Simulation summary

According to r²SCAN, delafossite CuAlO2 (R-3m) has a unit cell volume (hexagonal axes, 12 atoms) of 118.8 Å³ and a volume per atom of 9.901 Å³.
At the PET-MAD-S 1.6 (machine-learned potential) level, L12 VIr3 shows a unit cell volume (4 atoms) of 55.46 Å³.
At the r²SCAN level, V2RhGa (Pmmn) shows a cell volume of 109.8 Å³ and a number of atoms in the cell of 8.
According to r²SCAN+rVV10, Fe2Al2S5 (P2/c) has a conventional cell volume (18 atoms) of 340.6 Å³.
At the PET-MAD-S 1.6 (machine-learned potential) level, Cd3PbS3Se (P3m1) shows a cell volume V of 227.4 Å³ and a number of formula units Z of 1.
At the r²SCAN+D3(BJ)-ATM level, In2Ga2NSb3 (R-3m) shows a unit cell volume (hexagonal axes, 24 atoms) of 513.2 Å³.
According to LAK, Mg2ZnP2 (P3m1) has a conventional cell volume of 92.45 Å³ and a number of formula units Z of 1.
According to r²SCAN, NaLiZn2H6 (C2/c) has a volume of the conventional unit cell of 467.6 Å³, a number of formula units Z of 4 and a volume per atom of 11.69 Å³.
At the PET-OMAD-S (machine-learned potential) level, PtCoGeSi (Pm) shows a cell volume V (Z = 2) of 109.5 Å³.
At the r²SCAN level, Gd2AgTl (Fm-3m) shows a cell volume V of 419.5 Å³ and a number of atoms in the cell of 16.
According to r²SCAN, ordered Hf0.5Ti0.5O2 (P2/c) has a unit cell volume of 152.4 Å³ and a number of atoms in the cell of 12.
At the r²SCAN level, Ca2RhNiGe2 (P-4m2) shows a volume of the unit cell (Z = 1) of 118.0 Å³.
At the r²SCAN level, MnCuSb (F-43m) shows a unit-cell volume (12 atoms) of 225.4 Å³.
According to HSE06, Zn2BeSe2Br2 (P-4m2) has a unit cell volume (Z = 4) of 674.8 Å³ and a volume per atom of 24.10 Å³.
According to N12, Sr2Zn2As3 (C2/m) has a cell volume (Z = 4) of 648.1 Å³ and a volume per atom of 23.15 Å³.
At the PBE+D3(BJ) level, WReSe4 (Cm) shows a unit cell volume (12 atoms) of 236.4 Å³.
At the r²SCAN+D3(BJ) level, Sn2TiSe6 (C2/m) shows a cell volume V (18 atoms) of 456.3 Å³ and a volume per atom of 25.35 Å³.
At the rVV10 level, 1T-ZrS2 (P-3m1) shows a conventional cell volume (3 atoms) of 69.21 Å³ and a volume per atom of 23.07 Å³.
At the Stillinger-Weber (force field) level, Hg4ZnS4Se (R3m) shows a cell volume V (hexagonal axes) of 740.3 Å³, a number of formula units Z of 3 and a volume per atom of 24.68 Å³.
At the PBEsol level, GaAl2N2P (Cm) shows a cell volume of 160.6 Å³, a number of formula units Z of 2 and a volume per atom of 13.39 Å³.
According to PBEsol, LuSi2NbO8 (I-4m2) has a cell volume V of 260.2 Å³ and a number of atoms in the cell of 24.
According to r²SCAN, Pd3Se8 (R-3) has a conventional cell volume (hexagonal axes) of 710.5 Å³ and a number of formula units Z of 3.
According to r²SCAN, Nb8Zn (I4/mmm) has a unit cell volume (18 atoms) of 317.3 Å³.
At the PBE level, ordered InAs0.75P0.25 (P-43m) shows a cell volume (8 atoms) of 230.7 Å³.